r2SCAN+D3(BJ) gives wurtzite AlSb a unit cell volume (4 atoms) of 116.5 Å³ and a volume per atom of 29.13 Å³.